PBE gives Li2NiSi (F-43m) a density of 3.60 g/cm³, an energy above competing phases of 14 meV/atom, a cohesive energy of 3.50 eV/atom and a states at Fermi level of 0.42 per eV per atom.
r2SCAN predicts that ScNiRhSi3 (I4/mmm) has a formation energy of -0.79 eV/atom.
r2SCAN predicts that Ho2NiBi4 (P-4m2) has a density of 10.88 g/cm³, an energy above competing phases of 63 meV/atom and a states at Fermi level of 0.44 per eV per atom.
r2SCAN gives Mg2Ru2Ge (P4/mbm) a volume of 16.6 Å³/atom.
QSGW gives In2GaAlP4 (I-42m) a least direct gap by QSGW of 2.50 eV.
VASP (PBEsol) gives WSe2:Nb ([Nb] = 10^19.5 cm⁻³, growth temperature 700 °C, anion share 0.5) (remark: in holes, at the solubility limit) a log10 of the doping limit per cm³ of 20.99.
evGW0 from r2SCAN predicts that K2ZrSiO5 (Pnma) has a least direct gap by evGW0 of 6.85 eV.
r2SCAN+rVV10 predicts that RbKMg2P2 (P4/nmm) has a formation energy of -0.81 eV/atom.
r2SCAN gives NiPd3Zn (P4/nmm) (remark: the magnetic order is undecided) a magnetic moment of 0.00 μB/atom.
r2SCAN predicts that KRuO3 (Pn-3) has a largest atomic moment of 1.36 μB, a magnetisation of 0.00 T and a lead of parallel spins over the best other order of -152 meV per magnetic atom.
r2SCAN predicts that CeV4B4 (Immm) has a density of 6.44 g/cm³, an energy above competing phases of 178 meV/atom, a cohesive energy of 5.91 eV/atom and a states at Fermi level of 0.56 per eV per atom.
PBEsol gives LaIr3B2 (P6/mmm) a formation energy of -0.65 eV/atom.
HSE06 gives cadmium metaarsenate (P-31m) a theoretical band gap of 4.20 eV.
PBE predicts that Ca5SbAs2 (I4/mcm) has a largest atomic moment of 0.05 μB, a magnetisation of 0.05 T and a lead of parallel spins over the best other order of 18 meV per magnetic atom.
r2SCAN+rVV10 predicts that BaHg2O2 (C2/m) has a change of the mean refractive index with pressure of 82.88 10⁻³ per GPa, a largest stress-optic coefficient of 96.15 per TPa, a largest acousto-optic figure of merit for longitudinal sound of 288.18 10⁻¹⁵ s³/kg and a largest Brillouin figure n⁷p²/ρv of 1596 10⁻⁹ m² s/kg.
r2SCAN+D4 predicts that Ge3As2Te3 (R3m) has a density of 5.95 g/cm³ and a states at Fermi level of 0.031 per eV per atom.